Calculated properties

When B3Al5As3P5 in R3m is calculated with DFT (PBEsol), the hole mass (harmonic mean over directions) is 0.364 m_e.
When Cs2AsS5 in P-1 is calculated with r²SCAN+rVV10, the calculated band gap is 2.12 eV.
We ran DFT (r2SCAN) on Sn3Pt4NiCa2 in P-4m2 and found that its resistivity times mean free path along worst axis is 34.6 ×10⁻¹⁶ Ω m².
We ran DFT (r2SCAN) on TiHfCaSrO6 in F-43m and found that its mean Bader charge (Sr) is 1.64 e, its mean Bader charge (Ca) is 1.66 e, its mean Bader charge (Hf) is 2.66 e, its mean Bader charge (Ti) is 2.38 e and its mean Bader charge (O) is -1.39 e.
When Y3Mg5 in I4/mmm (at the lattice parameters of Mg5Sc3) is calculated with DFT (r2SCAN), the phonon-limited resistivity at 300 K is 42.6 μΩ cm.
We ran DFT (r2SCAN) on MnInHfS3 in Cmcm and found that its volume is 20.9 Å³/atom.
We ran r²SCAN, against HSE06's band edges on H(i) in Y2CaO4 in Fd-3m and found that its defect's donor level, below the conduction-band bottom is 1.87 eV, its defect's deepest level, from the nearer band edge is 1.87 eV, its defect's acceptor level, above the valence-band top is 3.94 eV and its formation energy of interstitial H⁺ at the valence-band top, from H2 gas is -1.76 eV.
When Y2Ni3CuAs4 in P-4m2 is calculated with DFT (r2SCAN), the interband ε2 (3 eV) is 12 and the interband ε2 (5 eV) is 8.9.
When V(O) in Li2B6O9F2 in Cc (Wyckoff site 4a, x = 0.25, y = 0.31, z = 0.57) is calculated with r²SCAN with HSE06 band edges (remark: further charges may be stable), the transition level above valence band (+2/0) is 3.64 eV and the transition level below conduction band (+2/0) is 4.47 eV.
When BaRhO2 in Cmcm is calculated with mBEEF (remark: doubtful: it includes the strain energy of another functional's geometry), the energy of formation is -1.94 eV/atom.
We ran r²SCAN, intrinsic part, bands filled at 300 K on Bi3Ba4 in I-43d and found that its spin Hall conductivity in r2SCAN with the spin along its own flow is 0 ħ/e S/cm and its spin Hall conductivity in r2SCAN is 250 ħ/e S/cm.
We ran MACE-MPA-0 (machine-learned potential) on Au3MgB in Amm2 and found that its energy of formation is 0.05 eV/atom.
When Ga2ZnSeSTe2 in P1 (biaxial ε∥ = -2%, (100) plane) is calculated with DFT (r2SCAN), the lowest optical phonon at the zone centre (negative if imaginary) is 70.22 cm⁻¹, the mean electronic relative permittivity is 7.724 and the long-wavelength refractive index (mean over directions) is 2.779.
When La(Ga) in GaN is calculated with DD-RSH-CAM, the emission width at 300 K (electron capture at charge +1) is 0.51 eV.
When the (111) surface plane of W8Al7CoY8O48 in P1 (non-spin-polarized) is calculated with r²SCAN+rVV10, the surface energy is 1.68 J/m2.
When AlMg22La6 in Fm-3m is calculated with DFT (r2SCAN), the electrons per atom (filled shells, La 5d) is 2.8, the band centre from the Fermi level (filled shells, La 5d) is -1.08 eV, the electrons per atom (filled shells, La 4f) is 0.1, the band centre from the Fermi level (filled shells, La 4f) is -0.73 eV, the electrons per atom (filled shells, Al 3p) is 3.4 and the band centre from the Fermi level (filled shells, Al 3p) is -2.32 eV.
We ran DFT (r2SCAN) on Ta3GdO9 in Pnma and found that its electron density of states mass is 3.3 m_e, its effective density of conduction states at 300 K is 1.5e+20 per cm³, its distance to the next conduction band of its spin is 0.00 eV, its hole mass is 2.4 m_e, its hole density of states mass is 2.1 m_e and its effective density of valence states at 300 K is 7.8e+19 per cm³.
When Cu4NiSc in F-43m is calculated with DFT (r2SCAN), the mean Bader charge (Sc) is 1.60 e, the mean Bader charge (Ni) is -0.33 e and the mean Bader charge (Cu) is -0.32 e.
We ran PBE0 on the (Si(Hf) + N(O)) complex in ferroelectric orthorhombic HfO2 (remark: some electrons of N_O–Si_Hf(-2) may be the host's own) and found that its transition level above valence band (-1/-2) is 5.73 eV.
We ran r²SCAN+SOC on electrons in TiSrGe2O7 in C2 (remark: The electrons are so heavy that they may hop rather than move in bands, which the calculation assumes) and found that its Seebeck coefficient at 300 K (doping 1e+18 per cm³) is -760 μV/K, its Seebeck coefficient at 300 K (doping 1e+19 per cm³) is -562 μV/K, its Seebeck coefficient at 300 K (doping 1e+20 per cm³) is -364 μV/K and its Seebeck coefficient at 300 K (doping 1e+21 per cm³) is -170 μV/K.
We ran DFT (r2SCAN) on PdCs2C2 in P-3m1 (calculated at 300 K) and found that its frequency below which heat is carried (50%) is 99 cm-1 and its frequency below which heat is carried (90%) is 224 cm-1.
We ran hybrid DFT (HSE06) on Ta3Zr5 in P4/mmm (on the lattice of Ta3Nb5) (remark: doubtful: the k-mesh, or the interpolation on it, may be too coarse) and found that its density of states within about 0.2 eV of the Fermi level is 1.240 states/eV per atom.
We ran DFT (r2SCAN) on MnRuIr2 in I4/mmm and found that its unscreened plasma energy of free electrons is 5.18 eV, its least unscreened plasma energy over polarisations is 3.00 eV, its plasmonic quality −ε1/ε2 at 633 nm is 0.08, its sunlight absorbed by an opaque piece is 30 %, its daylight through a 10 nm film is 8 % and its width of hyperbolic range is 0.00 eV.
When Ga4Ag2Sr3 in C2/m is calculated with DFT (r2SCAN), the states at the Fermi level per eV per atom of its element (Sr 4d) is 0.41, the states at the Fermi level per eV per atom of its element (Ag 4d) is 0.061, the states at the Fermi level per eV per atom of its element (Ga 4s) is 0.028 and the states at the Fermi level per eV per atom of its element (Ga 4p) is 0.60.
When a-Se is calculated with r²SCAN+rVV10 (remark: a learned potential made the glass), the harmonic heat capacity (100 K) is 0.231 J/(g K), the harmonic heat capacity (150 K) is 0.269 J/(g K), the harmonic heat capacity (200 K) is 0.287 J/(g K), the harmonic heat capacity (250 K) is 0.296 J/(g K), the harmonic heat capacity (300 K) is 0.302 J/(g K) and the harmonic heat capacity (400 K) is 0.308 J/(g K).
We ran r²SCAN+rVV10 on Ac2GeAt2 in R-3m and found that its energy above hull is 0.0 meV/atom, its density is 7.38 g/cm³ and its formation energy with spin-orbit coupling is -1.238 eV/atom.
We ran r²SCAN+rVV10 on NiAl(110) on Al-ended AlB2(10−14) (aluminium diboride structure) (remark: this method failed its lab check) and found that its work of separation is 2.53 J/m², its work of adhesion (at most twice the metal's surface energy) is 2.53 J/m² and its contact angle is 75 degrees.
We ran r²SCAN+rVV10 on CeRbTe2 in R-3m and found that its rms displacement along one axis at 0 K (Rb) is 0.054 Å, its rms displacement along one axis at 0 K (Ce) is 0.039 Å and its rms displacement along one axis at 0 K (Te) is 0.042 Å.
We ran DFT (r2SCAN) on NpPaLi2N4 in I-4m2 and found that its energy above hull is 18 meV/atom, its cohesive energy is 5.55 eV/atom, its density is 8.28 g/cm³ and its formation energy with spin-orbit coupling is -1.454 eV/atom.
We ran hybrid DFT (HSE06) on AlGaTeO6 in P42nm and found that its calculated band gap is 3.84 eV.
We ran DFT (r2SCAN) on MnSrBaSbO6 in F-43m and found that its volume is 12.9 Å³/atom.
We ran DFT (r2SCAN) on amorphous Ni80Al20 (remark: a learned potential made the glass; some cells are partly ordered) and found that its density is 7.77 g/cm³.